crystal  system  theory  mean distance from the doped site to its 12 nearest neighbours [Å]  change in volume per atom [%]
L12 Fe<sub>3</sub>Ge  Sn<sub>Fe</sub>, dopant: Sn, 16.7%  PBEsol  2.630  4.934